| compound | symmetry | functional | remark | result |
|---|---|---|---|---|
| ScTe (scandium monotelluride) | P63/mmc | r2SCAN | - | unit cell volume (8 atoms) 203.2 Å³; volume per atom 25.40 Å³ |
| HgS2Tl4 | P-1 | r2SCAN | - | unit cell volume 234.8 Å³; number of atoms in the cell 7; volume per atom 33.55 Å³ |
| NiPd3Ru4Si4 | I-42m | HSE12 | doubtful | unit cell volume (Z = 2) 326.9 Å³ |
| hcp zinc | P63/mmc | PBEsol | doubtful: the pseudopotential, basis or grid may have caused an error | unit cell volume 26.59 Å³; number of atoms in the cell 2 |
| trigonal selenium | P3121 | PBEsol | doubtful: it relaxed to a cell whose proportions differ from the given one's by over 8% | unit cell volume (3 atoms) 71.65 Å³ |
| Nb3Ru3Ge2Si | P31m | r2SCAN | - | unit cell volume 136.4 Å³; number of formula units Z 1 |
| Ge3NiPt2Zr3 | Imm2 | PBEsol | - | unit cell volume (Z = 2) 329.8 Å³; volume per atom 18.32 Å³ |
| B2N3Sc | P63/m | rVV10 | - | unit cell volume 125.0 Å³; number of atoms in the cell 12 |
| marcasite-type ruthenium diantimonide | - | AM05 | - | unit cell volume (6 atoms) 125.5 Å³ |
| full-Heusler Co2FeGa | - | PET-OMat-S (machine-learned potential) | - | unit cell volume 187.2 Å³; number of formula units Z 4; volume per atom 11.70 Å³ |
| Ga2SSe | P-6m2 | PET-OMAD-S+D3(BJ) (machine-learned potential) | - | unit cell volume 172.7 Å³; number of formula units Z 2 |
| SrBa | Pm-3m | LDA | - | unit cell volume 102.7 Å³; number of formula units Z 1; volume per atom 51.36 Å³ |
| Au2Co3Ru4 | Fmm2 | MACE-MPA-0 (machine-learned potential) | not the ground state | unit cell volume (36 atoms) 501.4 Å³; volume per atom 13.93 Å³ |
| AuScSe2 | P3m1 | PBEsol | - | unit cell volume (Z = 1) 98.42 Å³; volume per atom 24.60 Å³ |
| K2LiO4V | Cmc21 | r2SCAN | - | unit cell volume 494.7 Å³; number of formula units Z 4; volume per atom 15.46 Å³ |
| MgHg4Se5 | P3m1 | r²SCAN+rVV10 | - | unit cell volume 568.6 Å³; number of atoms in the cell 20 |
| CuMo2 | Fm-3m | MACE-MPA-0 (machine-learned potential) | - | unit cell volume (Z = 4) 195.0 Å³ |
| InTe (indium monotelluride) | C2/m | HSE06+D3(BJ) | - | unit cell volume 792.8 Å³; number of atoms in the cell 24 |
| zinc-blende CdTe | F-43m | PET-OMAD-S (machine-learned potential) | - | unit cell volume (8 atoms) 274.1 Å³; volume per atom 34.27 Å³ |
| HfRu2Sb | P4/mmm | r2SCAN | - | unit cell volume (4 atoms) 66.48 Å³; volume per atom 16.62 Å³ |
| 4H-Ag | P63/mmc | r2SCAN | - | unit cell volume (4 atoms) 69.26 Å³ |
| Ga2InNi2 | P-3m1 | MACE-MPA-0 (machine-learned potential) | - | unit cell volume 78.96 Å³; number of atoms in the cell 5 |
| FeO4Re | Immm | r2SCAN | - | unit cell volume 255.6 Å³; number of formula units Z 4; volume per atom 10.65 Å³ |
| K3TaSe4 | I-42m | HSEsol | - | unit cell volume (16 atoms) 648.6 Å³ |
| SiS2 (silicon disulfide) | P6322 | PBEsol0 | - | unit cell volume 326.6 Å³; number of formula units Z 4; volume per atom 27.22 Å³ |
| K3O | P63/mcm | r²SCAN+rVV10 | - | unit cell volume (Z = 2) 366.8 Å³ |
| As2LiSn2 | R-3m | PBE | - | unit cell volume (hexagonal axes) 362.1 Å³; number of atoms in the cell 15 |
| Si2ON2 (disilicon dinitride oxide) | Cc | r2SCAN | - | unit cell volume 224.6 Å³; number of formula units Z 4 |
| ordered CsCuTe0.75Se0.25 | Cm | HSE06 | - | unit cell volume (24 atoms) 1017 Å³ |
| Ca4BiTe2Br | Cccm | PBEsol | - | unit cell volume (Z = 4) 994.7 Å³ |
| ordered Zr0.5Ti0.5O2 | Pca21 | r2SCAN | - | unit cell volume (24 atoms) 261.8 Å³ |
| Na2OsZnC6N6 | Fm-3m | PBEsol | - | unit cell volume (Z = 4) 1170 Å³ |